Na3TeF (space group Pm-3m), +3.6% uniaxial strain along [111], other dimensions held by r2SCAN+D4 => min. optical phonon freq. at Γ (imag. as negative) 94.88 cm⁻¹, mean electronic dielectric constant ε_∞ 3.712, mean long-wavelength refractive index 1.927, n_e − n_o 0.022
Cs3SrPu2Cl9 (space group P-3m1) by r2SCAN+rVV10 => volume magnetization μ_0M 0.27 T, spin polarization at the Fermi level 94 %
Li3NbO4 (space group I4/mmm), (1 0 0) surface plane, 4.1 Å film by PET-OMat-S (machine-learned potential) => E_surf 0.3 J/m2
Ba4CaCo2N4 (space group P2_1/c) by r2SCAN => calculated density 4.93 g/cm³, energy relative to competing phases 28 meV per atom, crystal binding energy relative to isolated atoms 4.15 eV per atom
SrSO4 (space group P21/c) by r2SCAN => mean Bader atomic volume of strontium 16.4 Å^3, mean Bader atomic volume of sulfur 3.4 Å^3, mean Bader atomic volume of oxygen 15.0 Å^3
Ti5MoN6 (space group P-3m1) by vdW-DF3-opt1 => density of electronic states g(E) within roughly 0.4 eV on either side of the Fermi level 0.473 states/eV per atom
alpha-Al2O3, Mg atom occupying an Al lattice site paired with a Hf atom occupying an Al lattice site by HSE06 (remark: some electrons of Hf_Al(-2) may be the host's own) => association energy (energy cost of separating the pair) for Fermi energy at the conduction band edge -0.28 eV
GeSiTe3 (space group P21/c) by r2SCAN => calculated density 4.41 g/cm³, energy relative to competing phases 60 meV per atom, crystal binding energy relative to isolated atoms 3.10 eV per atom